DFT results

compound & space group & case & functional & result \\
\hline
R-3m GeSb2Te4 (0001) with a Pnma PbBi2S4 (100) overlayer & - & - & r²SCAN+rVV10 & work per unit area to separate the interface into two free surfaces 0.351 J/m²; shortest interfacial contact distance 3.36 Å; interfacial dipole 0.0103 eV \\
NbLi5O5 & C2/m, monoclinic & positive charge carriers (holes) & r²SCAN with spin–orbit coupling & Seebeck coefficient at 300 K and a carrier concentration of 1e+18 cm⁻³ 730 uV/K; Seebeck coefficient at 300 K and a carrier concentration of 1e+19 cm⁻³ 531 uV/K; Seebeck coefficient at 300 K and a carrier concentration of 1e+20 cm⁻³ 334 uV/K; Seebeck coefficient at 300 K and a carrier concentration of 1e+21 cm⁻³ 148 uV/K \\
Ag2Mg3Ba3 & Pnma, orthorhombic & - & DFT-r2SCAN & Ba 5d contribution to N(E_F) in states per eV per Ba atom 0.96; Ag 4d contribution to N(E_F) in states per eV per Ag atom 0.024 \\
PaSeSBr & P3m1 & - & r²SCAN with spin–orbit coupling & r2SCAN+SOC band gap 1.22 eV \\